Simulation summary

Crystal	Symmetry	Case	Theory	Remark	Energy of defect formation with the Fermi level at the gap centre [eV]
ScTaO₄	Pnc2	magnesium substituting for scandium, in the growth limit that most favours this defect	r2SCAN with HSE06 band edges	further charges may be stable	0.12